Q: What does r2SCAN+rVV10 give for the tetragonal WB(001)/tetragonal HfO2(001) interface?
A: The shortest distance across is 2.09 Å and the interface dipole is 0.27 eV.

Q: What does r2SCAN+U give for the (001) surface of SrVF5 (space group P21/c) (ending in F over F and F)?
A: The moment within spheres of topmost atoms (V) is 1.50 μB.

Task: estimate the r2SCAN with HSE06 band edges result for the point defect F(i) in CFLaN2 (space group Cmcm, #63).
Answer: transition level above valence band (0/-1) 0.28 eV and transition level below conduction band (0/-1) 3.67 eV

Task: estimate the r2SCAN with HSE06 band edges result for crystalline HfW on amorphous HfO2 with 7 O/nm² between them (remark: a learned potential made the glass; doubtful).
Answer: hole barrier 4.065 eV

Q: What does r2SCAN meta-GGA give for the (010) surface of Ba5Si2N6 (space group P212121) (ending in Ba over Ba, N and N, from the bulk band edges) (remark: The ionisation energy lies outside the usual range, so it may be wrong)?
A: The surface ionization energy is 1.5 eV.

Task: estimate the r2SCAN meta-GGA result for AlN3Sr3 (space group P2_1/c, #14).
Answer: mean electron effective mass 0.31 m_e

Q: What does r2SCAN+D4 give for N2Tm3 (space group P-3m1, #164) (remark: 4f levels left out)?
A: The calculated band gap is 0.0 eV.

Q: What does r2SCAN meta-GGA give for Al7Au4Y3 (space group C2/m, #12)?
A: The interband ε2 (0.5 eV) is 65, the interband ε2 (0.75 eV) is 51, the interband ε2 (1 eV) is 44, the interband ε2 (1.25 eV) is 36, the interband ε2 (1.5 eV) is 30 and the interband ε2 (2 eV) is 20.